Simulation summary

When ZrCl4 in P2/c is calculated with MACE-MPA-0+D3(BJ) (machine-learned potential), the unit-cell volume (Z = 2) is 284.3 Å³. We ran r2SCAN on CeMgGa in P-62m and found that its unit-cell volume is 222.8 Å³ and its number of atoms in the cell is 9. When TiPoO4 in Pnc2 is calculated with r2SCANh, the unit-cell volume (Z = 2) is 149.5 Å³. When orthoferrite SmFeO3 in Pnma is calculated with r2SCAN+U, the unit-cell volume is 233.8 Å³ and the number of atoms in the cell is 20. When Mg2ZnN2 in P63/mmc is calculated with r2SCAN, the unit-cell volume is 121.5 Å³, the number of formula units Z is 2 and the volume per atom is 12.15 Å³. When SrTh2Au2Si4 in P-6m2 is calculated with PBE, the unit-cell volume (Z = 1) is 202.9 Å³. When Ni10GeB3 in Fm-3m is calculated with r2SCAN, the unit-cell volume (112 atoms) is 1103 Å³. We ran SevenNet-l3i5 (machine-learned potential) on Zn6SnO8 in Fm-3m and found that its unit-cell volume is 671.1 Å³, its number of atoms in the cell is 60 and its volume per atom is 11.19 Å³. We ran PET-OMat-S (machine-learned potential) on ordered CaGa3Si0.5Ge0.5 in Amm2 and found that its unit-cell volume is 415.5 Å³, its number of atoms in the cell is 20 and its volume per atom is 20.78 Å³. When ScZrMnAl3 in P-3m1 is calculated with r2SCAN, the unit-cell volume is 211.6 Å³, the number of formula units Z is 2 and the volume per atom is 17.63 Å³. When NbTa5Mo6 in Immm is calculated with PBEsol, the unit-cell volume is 391.4 Å³ and the number of formula units Z is 2. When NbN in Fm-3m is calculated with PBEsol, the unit-cell volume (Z = 4) is 84.62 Å³. We ran MACE-MPA-0 (machine-learned potential) on CuAlO2 in I-42d and found that its unit-cell volume (16 atoms) is 181.4 Å³. When Cu2GaAlS3Se in P1 is calculated with PBEsol0+SOC, the unit-cell volume is 151.4 Å³ and the number of atoms in the cell is 8. When Cs2GeCl2F2 in Pnma is calculated with r2SCAN+rVV10, the unit-cell volume is 828.2 Å³, the number of formula units Z is 4 and the volume per atom is 29.58 Å³. When LiAgWO4 in I-4 is calculated with PBEsol, the unit-cell volume (14 atoms) is 217.9 Å³. We ran PBEsol on InAl2N3 in I-4m2 and found that its unit-cell volume (12 atoms) is 143.7 Å³ and its volume per atom is 11.98 Å³. We ran PET-OMat-S (machine-learned potential) on Sn4Se7S in R3m and found that its unit-cell volume (hexagonal axes) is 984.8 Å³ and its number of formula units Z is 3. We ran r2SCAN on TiCoZn2 in P21/m and found that its unit-cell volume is 107.9 Å³ and its number of atoms in the cell is 8. When Li3Al in I4/mmm is calculated with PBEsol, the unit-cell volume (8 atoms) is 135.1 Å³ and the volume per atom is 16.88 Å³. We ran PET-OMAD-S (machine-learned potential) on TaCuSn in P63/mmc and found that its unit-cell volume (6 atoms) is 98.99 Å³. When Mg3ScTe4 in Cmmm is calculated with r2SCAN, the unit-cell volume (Z = 2) is 422.6 Å³. When PtGa26As27 in F-43m is calculated with r2SCAN, the unit-cell volume is 4912 Å³ and the number of formula units Z is 4. When LaTc2P2 in I4/mmm is calculated with r2SCAN, the unit-cell volume is 178.6 Å³ and the number of atoms in the cell is 10.